Computed values

LaMg2H7 (space group P41212) by r²SCAN -> first moment of the normalized lanthanum partial phonon density of states 123 1/cm, first moment of the normalized magnesium partial phonon density of states 237 1/cm, first moment of the normalized hydrogen partial phonon density of states 953 1/cm
rubidium carbodiimide (Rb₂CN₂) (space group C2/m, monoclinic) by r²SCAN -> first moment of the normalized rubidium partial phonon density of states 80 1/cm, first moment of the normalized carbon partial phonon density of states 837 1/cm, first moment of the normalized nitrogen partial phonon density of states 486 1/cm